First-principles data

At the PET-OMAD-S (machine-learned potential) level, Ge3C (P-4m2, No. 115) shows a unit-cell volume of 67.18 Å³, a number of formula units Z of 1 and a volume per atom of 16.80 Å³.

At the r2SCAN level, Ca3Zn (Cmcm) shows a cell volume (16 atoms) of 549.8 Å³.

At the PBEsol level, Fe4HfY (F-43m, No. 216) shows a conventional cell volume of 343.1 Å³ and a number of atoms in the cell of 24.

According to RPBE, Zn2MoO7Te (P21, No. 4) (remark: it relaxed far from the starting structure) has a unit cell volume (22 atoms) of 433.4 Å³ and a volume per atom of 19.70 Å³.

At the r²SCAN+rVV10 level, Cu(C4H4N2)(NO3)2·2H2O (C2/c, No. 15) shows a unit cell volume (100 atoms) of 915.0 Å³.

At the HSE06+D3 level, In2TeSe (P-6m2, No. 187) shows a unit cell volume of 265.1 Å³ and a number of formula units Z of 2.

At the MACE-MPA-0+D3(BJ) (machine-learned potential) level, GaInS2 (P-6m2, No. 187) shows a volume of the unit cell of 194.3 Å³ and a number of formula units Z of 2.

At the PBEsol level, NiAs-type MgTe (P63/mmc) shows a unit cell volume of 103.1 Å³ and a number of atoms in the cell of 4.

According to r2SCAN, ordered Ba0.5Sr0.5CuSi (P-6m2, No. 187) has a volume of the unit cell of 571.6 Å³ and a number of atoms in the cell of 24.

At the rigid-ion Morse (force field) level, wurtzite ZnO (P63mc) shows a unit cell volume of 46.52 Å³ and a number of atoms in the cell of 4.

At the PET-MAD-S 1.6 (machine-learned potential) level, Cs2PtF6 (P-3m1) shows a unit-cell volume of 168.2 Å³, a number of formula units Z of 1 and a volume per atom of 18.69 Å³.

According to PBEsol+D3, wurtzite zinc monosulfide (P63mc, No. 186) has a unit-cell volume (Z = 2) of 74.97 Å³.

At the r²SCAN-L level, Zn5Mg3Ge4 (P-43m, No. 215) shows a conventional cell volume of 227.5 Å³ and a number of formula units Z of 1.

According to PBE, CoRu (P2/m, No. 10) has a unit cell volume (Z = 3) of 73.69 Å³.

At the PBE level, B1 lithium chloride shows a unit cell volume (8 atoms) of 137.4 Å³.

At the r2SCAN level, CdCaC (F-43m, No. 216) shows a cell volume V of 230.8 Å³ and a number of formula units Z of 4.

At the PET-MAD-S 1.6+D3(BJ) (machine-learned potential) level, calcium dicarbide-II (C2/c, No. 15) shows a cell volume V (12 atoms) of 193.8 Å³ and a volume per atom of 16.15 Å³.

At the r2SCAN level, InRu2Sc6 (Immm, No. 71) shows a volume of the conventional unit cell (36 atoms) of 767.9 Å³.

At the PBEsol level, MgNaHI2 (P2/m, No. 10) shows a unit-cell volume (Z = 1) of 128.0 Å³.

According to r²SCAN+U, CoBa2O3 (Cmcm, No. 63) has a unit cell volume of 451.4 Å³ and a number of atoms in the cell of 24.

At the r2SCAN level, La27Pt17Cu (P1) shows a cell volume V of 1258 Å³ and a number of formula units Z of 1.

At the PBE+D3(BJ) level, romarchite (tin(II) oxide) shows a volume of the unit cell of 70.09 Å³ and a number of atoms in the cell of 4.

At the optPBE-vdW level, CdHgIn8Sb8Se2 (Cm) shows a volume of the unit cell of 1437 Å³, a number of formula units Z of 2 and a volume per atom of 35.92 Å³.

According to LDA, potassium hexafluoroarsenate(V) (R-3, No. 148) has a volume of the conventional unit cell (hexagonal axes) of 295.5 Å³ and a number of formula units Z of 3.

At the GFN1-xTB (tight binding) level, rock-salt AgBr (Fm-3m) shows a cell volume (8 atoms) of 201.1 Å³ and a volume per atom of 25.13 Å³.

According to PET-OMAD-S (machine-learned potential), TiSnLaKO6 (F-43m, No. 216) has a conventional cell volume of 502.5 Å³ and a number of formula units Z of 4.

At the r2SCAN level, AlNi2Ti (Fm-3m, No. 225) shows a conventional cell volume of 199.9 Å³ and a number of atoms in the cell of 16.

According to r2SCAN, CsY4Th3As6Te2 (R-3m) has a volume of the conventional unit cell (hexagonal axes) of 1382 Å³ and a number of formula units Z of 3.

At the B1WC level, AlIn2BAs4 (Amm2, No. 38) shows a conventional cell volume (Z = 2) of 358.2 Å³ and a volume per atom of 22.39 Å³.

According to MACE-MPA-0 (machine-learned potential), La2ScLuO6 (Pm) has a volume of the conventional unit cell (10 atoms) of 165.5 Å³ and a volume per atom of 16.55 Å³.

At the PBE level, Fe3Tb2Ge2Si3 (Ibam, No. 72) shows a volume of the conventional unit cell of 619.6 Å³, a number of atoms in the cell of 40 and a volume per atom of 15.49 Å³.

According to r2SCAN, MgY2H2 (I4/mmm, No. 139) has a unit cell volume (Z = 2) of 181.6 Å³ and a volume per atom of 18.16 Å³.